Calculated properties

LaAl0.5Sc0.5O3/SrZr0.5Sn0.5O3 on GdScO3(001) by a dielectric-dependent hybrid+SOC → hole barrier from the first layer into the second 0.674 eV, calculated first layer's gap 6.295 eV, calculated second layer's gap 6.879 eV
interface of NaTa0.5Sb0.5O3 with PbTiO3, strained to LaGaO3 (001) by a dielectric-dependent hybrid+SOC → hole barrier from the first layer into the second -1.81 eV, calculated first layer's gap 5.36 eV, calculated second layer's gap 2.38 eV
interface of InGaN (In fraction 0.25) with In0.3125Al0.375Ga0.3125N, strained to In0.25Ga0.75N (10−10) by HSE06+SOC (remark: this method failed a lab check: barrier for holes) → hole barrier from the first layer into the second 0.125 eV
interface of AgTa0.5Nb0.5O3 with LaAl0.75Y0.25O3, strained to LaAl0.75Y0.25O3 (001) by a dielectric-dependent hybrid+SOC → hole barrier from the first layer into the second 0.791 eV, calculated first layer's gap 2.631 eV, calculated second layer's gap 6.394 eV
interface of InP with AlPSb (Sb fraction 0.5625), strained to InP (001) by HSE06+SOC → hole barrier from the first layer into the second -0.401 eV, calculated first layer's gap 1.384 eV, calculated second layer's gap 1.367 eV
interface of LaScO3 with SrZr0.5Ti0.5O3, strained to LaScO3 (001) by a dielectric-dependent hybrid+SOC → hole barrier from the first layer into the second 0.084 eV, calculated first layer's gap 6.168 eV, calculated second layer's gap 4.502 eV
interface of GaAs with In0.3125Al0.6875As0.3125P0.6875, strained to GaAs (001) by HSE06+SOC → hole barrier from the first layer into the second 0.682 eV, calculated first layer's gap 1.304 eV, calculated second layer's gap 2.042 eV
In0.875Ga0.125As/MgSe0.9375Te0.0625 on GaSb(110) by HSE06+SOC → hole barrier from the first layer into the second 1.466 eV, calculated first layer's gap 0.177 eV, calculated second layer's gap 2.935 eV
interface of β-(Al0.75Ga0.25)2O3 with β-AlGaO3, strained to β-AlGaO3 (010) by a dielectric-dependent hybrid+SOC (remark: this method failed a lab check: barrier for holes) → hole barrier from the first layer into the second -0.115 eV
interface of SrHfO3 with PbHf0.5Sn0.5O3, strained to PbHf0.5Sn0.5O3 (001) by a dielectric-dependent hybrid+SOC → hole barrier from the first layer into the second -1.079 eV, calculated first layer's gap 6.438 eV, calculated second layer's gap 3.609 eV
interface of GaAsSb (Sb fraction 0.9375) with AlPSb (Sb fraction 0.75), strained to GaSb (001) by HSE06+SOC → hole barrier from the first layer into the second 0.520 eV, calculated first layer's gap 0.500 eV, calculated second layer's gap 1.188 eV
interface of KTaO3 with SrTiO3, strained to Ca0.5Pb0.5TiO3 (001) by a dielectric-dependent hybrid+SOC → hole barrier from the first layer into the second -0.539 eV, calculated first layer's gap 3.872 eV, calculated second layer's gap 3.499 eV
interface of ZnCdSe (Zn fraction 0.9375) with AlPSb (Sb fraction 0.1875), strained to Ge (110) by HSE06+SOC → hole barrier from the first layer into the second -0.617 eV, calculated first layer's gap 2.235 eV, calculated second layer's gap 1.595 eV
interface of AlGaN (Al fraction 0.75) with AlGaN (Al fraction 0.25), strained to AlN (0001) by HSE06+SOC (remark: this method failed a lab check: barrier for holes) → hole barrier from the first layer into the second -0.518 eV
interface of SrZr0.25Hf0.75O3 with LaGa0.5Sc0.5O3, strained to KNbO3 (001) by a dielectric-dependent hybrid+SOC → hole barrier from the first layer into the second -0.478 eV, calculated first layer's gap 6.178 eV, calculated second layer's gap 6.508 eV
interface of K0.5Na0.5Ta0.5Nb0.5O3 with K0.5Ag0.5TaO3, strained to SrTiO3 (001) by a dielectric-dependent hybrid+SOC → hole barrier from the first layer into the second -0.339 eV, calculated first layer's gap 3.525 eV, calculated second layer's gap 3.496 eV
interface of Ba0.5Ca0.5Zr0.75Hf0.25O3 with KNbO3, strained to KTaO3 (001) by a dielectric-dependent hybrid+SOC → hole barrier from the first layer into the second -0.349 eV, calculated first layer's gap 5.561 eV, calculated second layer's gap 2.902 eV
interface of KTaO3 with BaSnO3, strained to NdScO3 (001) by a dielectric-dependent hybrid+SOC → hole barrier from the first layer into the second 0.368 eV, calculated first layer's gap 3.717 eV, calculated second layer's gap 3.632 eV
Zn0.625Cd0.375S0.5625Se0.4375/AlAs0.6875P0.3125 on GaAs0.75P0.25(110) by HSE06+SOC → hole barrier from the first layer into the second -0.589 eV, calculated first layer's gap 2.26 eV, calculated second layer's gap 2.00 eV
interface of Zn0.75Cd0.25S0.8125Te0.1875 with Al0.875Ga0.125As0.9375Sb0.0625, strained to GaAs (110) by HSE06+SOC → hole barrier from the first layer into the second -0.685 eV, calculated first layer's gap 2.070 eV, calculated second layer's gap 1.759 eV
interface of InGaN (In fraction 0.0625) with AlN, strained to Al0.875Ga0.125N (0001) by HSE06+SOC (remark: this method failed a lab check: barrier for holes) → hole barrier from the first layer into the second 0.940 eV
interface of AlP with Al0.3125Ga0.6875As0.625P0.25Sb0.125, strained to GaAs (001) by HSE06+SOC → hole barrier from the first layer into the second -0.857 eV, calculated first layer's gap 1.89 eV, calculated second layer's gap 1.71 eV
Zn0.25Mg0.75S0.9375Se0.0625/Ge on Ge(110) by HSE06+SOC → hole barrier from the first layer into the second -2.83 eV, calculated first layer's gap 3.88 eV, calculated second layer's gap 0.716 eV
In0.375Al0.5625Ga0.0625P/GaAs on Al0.3125Ga0.6875As(001) by HSE06+SOC → hole barrier from the first layer into the second -0.768 eV, calculated first layer's gap 2.124 eV, calculated second layer's gap 1.293 eV